Sc4Ge2Sb (space group I-42d); DFT (r2SCAN); DOS at EF with SOC 0.63 per eV per atom
Sc6CuI10 (space group P-1); r2SCAN+rVV10; DOS at EF with SOC 0.50 per eV per atom
Ca2RhPt3Si4 (space group P-4m2); DFT (r2SCAN); DOS at EF with SOC 0.32 per eV per atom; cohesive energy with SOC 5.37 eV atom⁻¹
IrFeMnSi (space group F-43m); DFT (r2SCAN); DOS at EF with SOC 0.43 per eV per atom; cohesive energy with SOC 5.12 eV atom⁻¹